DFT results

Li4N16Re3Ta3W4 in Amm2, orthorhombic was studied in PBEsol, where its unit cell volume (60 atoms) equals 589.2 Å³ and its volume per atom equals 9.820 Å³.
Within r2SCAN, Ti2Cu3 in I4/mmm is found to have a unit cell volume of 136.4 Å³ and a number of atoms in the cell of 10.
NiBe2B2 in Pmmn was studied in PBE, where its conventional cell volume equals 84.50 Å³, its number of formula units Z equals 2 and its volume per atom equals 8.450 Å³.
Within r2SCAN+rVV10, B2N2Na in Pmc21, orthorhombic is found to have a unit-cell volume (10 atoms) of 163.6 Å³.
h-BN was studied in GFN1-xTB (tight binding), where its volume of the unit cell (Z = 2) equals 37.27 Å³.
Within PBE, ErV6Sn6 in Cmcm is found to have a unit cell volume (Z = 4) of 969.3 Å³.
BaCdCu2Zn in F222, orthorhombic was studied in BEEF-vdW, where its cell volume equals 467.0 Å³ and its number of formula units Z equals 4.
Within HSEsol, BiIn15S16Se8 in Cm, monoclinic is found to have a volume of the conventional unit cell (Z = 2) of 2450 Å³.
Ni2Pt3 in Cmmm, orthorhombic was studied in r2SCAN, where its unit-cell volume (Z = 4) equals 272.8 Å³.
Within r2SCAN+rVV10, MgMoO4 in P21/c, monoclinic is found to have a cell volume of 637.7 Å³ and a number of atoms in the cell of 24.
Cd2CsKOSe2 in Cm, monoclinic was studied in HSE06, where its volume of the conventional unit cell (Z = 2) equals 397.5 Å³.
L21 FeNi2Si was studied in PBEsol, where its volume of the conventional unit cell equals 174.5 Å³, its number of atoms in the cell equals 16 and its volume per atom equals 10.91 Å³.
ordered Sn4BiAs0.5P1.5 in Pm, monoclinic was studied in r2SCAN, where its volume of the conventional unit cell equals 367.2 Å³, its number of atoms in the cell equals 14 and its volume per atom equals 26.23 Å³.
Within PET-OMat-S (machine-learned potential), Cu2AuSn in Fm-3m is found to have a volume of the unit cell (16 atoms) of 259.9 Å³.
3R-MoSSe was studied in r2SCAN+rVV10, where its volume of the conventional unit cell (hexagonal axes) equals 173.2 Å³ and its number of atoms in the cell equals 9.
Within r2SCAN, Al2Nb3Ta3 in Pmm2, orthorhombic is found to have a conventional cell volume of 139.2 Å³ and a number of formula units Z of 1.
Within MACE-MPA-0 (machine-learned potential), CoMnNi in P3m1, trigonal is found to have a unit cell volume of 32.84 Å³ and a number of atoms in the cell of 3.
Within LAK, SnSi in Pmma is found to have a conventional cell volume of 112.4 Å³ and a number of atoms in the cell of 4.
Within r2SCAN, Sr2Mn4Si3Ge in Amm2 is found to have a cell volume (20 atoms) of 398.1 Å³.
Within r2SCAN, F3Ge5Li13Ni6O21 in Cm, monoclinic is found to have a unit-cell volume of 824.6 Å³ and a number of formula units Z of 2.
Within r2SCAN+D3(BJ), InTe in R-3m, rhombohedral is found to have a unit-cell volume (hexagonal axes, Z = 6) of 433.3 Å³.
C15 V2Zr was studied in PET-OMat-S (machine-learned potential), where its cell volume (24 atoms) equals 396.8 Å³ and its volume per atom equals 16.53 Å³.
Within MACE-MPA-0 (machine-learned potential), Ru2Si3WZr3 in Amm2, orthorhombic is found to have a cell volume V of 292.9 Å³ and a number of formula units Z of 2.
O3PdSr in P6322, hexagonal was studied in rMS-RPBEl, where its cell volume equals 158.1 Å³ and its number of formula units Z equals 2.